Simulation summary

With DFT (r2SCAN), we obtain for K3Be2F8 in R-3m an energy above hull of 48 meV/atom, a cohesive energy of 4.37 eV/atom, a states at Fermi level of 0.97 per eV per atom, an unenhanced Sommerfeld coefficient of 29.8 mJ/(mol K²) and a density of 2.64 g/cm³.

Calculations on Mg5Au3 in I4/mcm with DFT (r2SCAN) yield an energy above hull of 40 meV/atom, a cohesive energy of 2.85 eV/atom, a states at Fermi level of 0.30 per eV per atom, an unenhanced Sommerfeld coefficient of 5.76 mJ/(mol K²), a density of 7.66 g/cm³ and a formation energy with spin-orbit coupling of -0.513 eV/atom.

With DFT (r2SCAN), we obtain for TaNi2B2 in I4/mmm an energy above hull of 20 meV/atom, a cohesive energy of 6.48 eV/atom, a states at Fermi level of 0.41 per eV per atom, an unenhanced Sommerfeld coefficient of 4.85 mJ/(mol K²), a density of 11.09 g/cm³ and a formation energy with spin-orbit coupling of -0.551 eV/atom.

With DFT (r2SCAN), we obtain for MgCuP in P-62m an energy above hull of 9 meV/atom, a cohesive energy of 3.50 eV/atom, a states at Fermi level of 0.006 per eV per atom, an unenhanced Sommerfeld coefficient of 0.045 mJ/(mol K²) and a density of 4.51 g/cm³.

With DFT (r2SCAN), we obtain for Sc4ZrN4 in I4/m an energy above hull of 52 meV/atom, a cohesive energy of 6.44 eV/atom, a states at Fermi level of 0.27 per eV per atom, an unenhanced Sommerfeld coefficient of 5.67 mJ/(mol K²) and a density of 4.67 g/cm³.

Calculations on CoZn2Ga in Pmmn with DFT (r2SCAN) yield an energy above hull of 112 meV/atom, a cohesive energy of 2.64 eV/atom, a states at Fermi level of 0.42 per eV per atom, an unenhanced Sommerfeld coefficient of 3.92 mJ/(mol K²) and a density of 8.42 g/cm³.

With DFT (r2SCAN), we obtain for Mg2Pt8As in P4/mmm an energy above hull of 8 meV/atom, a cohesive energy of 5.26 eV/atom, a states at Fermi level of 0.74 per eV per atom, an unenhanced Sommerfeld coefficient of 19.1 mJ/(mol K²), a density of 16.27 g/cm³ and a formation energy with spin-orbit coupling of -0.521 eV/atom.

With DFT (r2SCAN), we obtain for Ti4V9 in R-3m an energy above hull of 100 meV/atom, a cohesive energy of 4.59 eV/atom, a states at Fermi level of 1.55 per eV per atom, an unenhanced Sommerfeld coefficient of 47.6 mJ/(mol K²) and a density of 5.59 g/cm³.

Calculations on Y2Co3Al9 in C2/c with DFT (r2SCAN) yield an energy above hull of 0.0 meV/atom, a cohesive energy of 4.44 eV/atom, a states at Fermi level of 0.41 per eV per atom, an unenhanced Sommerfeld coefficient of 13.6 mJ/(mol K²) and a density of 4.56 g/cm³.

Calculations on MgAg6Zn3 in P21/m with DFT (r2SCAN) yield an energy above hull of 18 meV/atom, a cohesive energy of 2.40 eV/atom, a states at Fermi level of 0.28 per eV per atom, an unenhanced Sommerfeld coefficient of 6.5 mJ/(mol K²) and a density of 8.81 g/cm³.

With r²SCAN+rVV10, we obtain for La4PdSe2S in P2/m an energy above hull of 53 meV/atom, a cohesive energy of 5.64 eV/atom, a states at Fermi level of 0.58 per eV per atom, an unenhanced Sommerfeld coefficient of 10.96 mJ/(mol K²) and a density of 6.44 g/cm³.

Calculations on Bi2Cu2ScO4Se2 in I4/mmm with r²SCAN+rVV10 yield an energy above hull of 8 meV/atom, a cohesive energy of 4.63 eV/atom, a states at Fermi level of 0.19 per eV per atom, an unenhanced Sommerfeld coefficient of 4.8 mJ/(mol K²), a density of 7.75 g/cm³ and a formation energy with spin-orbit coupling of -1.431 eV/atom.